Computed values

According to r2SCAN+rVV10, Ga₄GeSb₂Te in I4̄2m has a mean Bader basin volume V_Bader of Ga of 20.2 Å³, a mean Bader basin volume V_Bader of Ge of 26.7 Å³, a mean Bader basin volume V_Bader of Sb of 35.9 Å³ and a mean Bader basin volume V_Bader of Te of 39.2 Å³.

According to r2SCAN, against HSE06's band edges, a vacancy on the S sublattice (V_S) in CuInSiS₄ in I4̄ has a donor transition level below the conduction band minimum of 2.14 eV, an acceptor ionization energy ΔE_A from the valence band edge of 2.44 eV and a depth of the defect's deepest level from the nearer band edge of 0.58 eV.

At the r2SCAN level, V₈Co in I4/mmm shows a crystal density of 6.70 g/cm^3.

According to r2SCAN and r2SCAN+rVV10, In2SiTe in I-42d (remark: signs depend on the cell's orientation) has a Pockels coefficient r63 of 5.53 pm/V and a Pockels coefficient r41 of 5.42 pm/V.

At the r2SCAN level, Mg5Ag4Ga in P4/mmm shows a bulk modulus B_0 of 67 GPa.

At the r2SCAN+rVV10 level, MgCd₂ZnTe₄ in I4̄ shows a percentage lattice strain Δa/a at 1% volume dilatation of 0.34 and a % change in c per 1% change in cell volume of 0.32.

According to PBEsol, U₄N₄ICl₃ in I4mm has a largest local spin magnetic moment μ_spin of 1.963 μ_B.

According to r2SCAN, weberite-type Dy₃TaO₇ in C222₁ has a static ε_r of 22.0.